DFT results

AlNaP₂S₃Se₃ in P1, no. 1 | HSE06+D3 | average volume per atom: 23 Å^3/atom
NaAcO2 in P21/c | r2SCAN+rVV10 | bulk elastic modulus: 94 GPa
Ge₂MgPt₄Sc in Amm2, no. 38 | PBEsol | computed VBM–CBM gap: 0.0 eV
Zn3Sb2 in C2/m | PBEsol | average volume per atom: 24 Å^3/atom
Br₁₂OsS₂ in C2/m, no. 12, at 0.5 GPa | r2SCAN+rVV10 | largest S–ligand distance in the first coordination shell: 2.273 Å | volumetric change: -3.811 %
Au₃Pd₃Ti₂ in R32, no. 155 | r2SCAN | imaginary part of the interband dielectric function at 3 eV: 23 | imaginary part of the interband dielectric function at 5 eV: 7.2
1T-Te₂Ti | r2SCAN+rVV10 | reflectance dip wavelength: 620 nm | dip reflectance: 32 %
sodium chloride (100)/AlInN₂(010) [wurtzite (10-10)], fit 2 | r2SCAN+rVV10 | work of interfacial separation: 0.559 J/m² | minimum distance across the interface d_min: 2.45 Å | interfacial dipole: -0.697 eV
C₄H₁₀ in P2₁/c, no. 14, at 1 GPa | mTASK | computed VBM–CBM gap: 12.2 eV
F₂H₃Na₅ in C2/m, no. 12 | rev-vdW-DF2 | average volume per atom: 13 Å^3/atom
CsCl-type InPd | phonons alone in r2SCAN, at 300 K | electron MFP at room temperature (r²SCAN, incl. SOC correction if any): 9.8 nm | phonon-limited electrical resistivity at room temperature (r2SCAN, including any spin-orbit correction): 10.34 μΩ·cm
MnAu2Zn2 in C2/m | r2SCAN | plasma frequency: 4.70 eV | root-mean-square Fermi velocity: 7.67 ×10⁵ m/s | ρ0λ product: 18.0 ×10⁻¹⁶ Ω m² | minimum plasma energy ħω_p: 4.07 eV | ħω_p (max): 5.25 eV | figure of merit ρλ along the optimal transport axis: 14.4 ×10⁻¹⁶ Ω m²
ordered Ba₀.₇₅Ca₀.₂₅ in Immm, no. 71 | r2SCAN | maximum ρλ over the transport axes: 185 ×10⁻¹⁶ Ω m²
BiGa₂Rh₄SbV₄ in I4̄, no. 82, on the lattice of Nb4Rh4Ga2BiSb | HSE06 | min. optical phonon freq. at Γ (imag. as negative): 73.70 cm^-1
BiGdO₄ in P2₁/c, no. 14 | r2SCAN | mean Gd Bader volume: 14.4 Å³ | mean Bi Bader volume: 12.8 Å³ | mean O Bader volume: 13.9 Å³
F₄Na₂Zn in Pbam, no. 55 | HSE06 | computed VBM–CBM gap: 6.9 eV
BaCs₂Se₄U in P2/m, no. 10 | r2SCAN+rVV10 | energy above hull (E_hull): 0.0 meV per atom | cohesive energy (E_coh): 4.35 eV per atom | theoretical density: 5.44 g/cm3 | DFT+SOC formation energy: -1.778 eV per atom
Bi₂Te₂S(0001)/CsS(101) | r2SCAN+rVV10 | work of interfacial separation: 0.21 J/m² | minimum distance across the interface d_min: 3.82 Å
Fe₇Mo₆ μ phase, (202̄5) facet | r2SCAN | E_vac − EF: 4.4 eV
InPd₃Sr₂ in R3̄m, no. 166 | r2SCAN | ΔHf: -0.7 eV per atom
SiSn₃Ti₅ in P6₃/mcm, no. 193 | r2SCAN | plasma frequency: 2.56 eV | root-mean-square Fermi velocity: 2.69 ×10⁵ m/s | ρ0λ product: 21.0 ×10⁻¹⁶ Ω m² | minimum plasma energy ħω_p: 2.06 eV | ħω_p (max): 3.35 eV | figure of merit ρλ along the optimal transport axis: 13.4 ×10⁻¹⁶ Ω m²
Ag₄Ga₅Zn in C2/m, no. 12 | r2SCAN | computed VBM–CBM gap: 0.0 eV
CrFe₃Mn₂O₂₄P₆ in P1, no. 1 | r2SCAN+U | bulk elastic modulus: 133 GPa
Mg₄O₂₄Sc₃Si₈ in P2, no. 3 | HSE06 | computed single-spin-channel band gap: 6.76 eV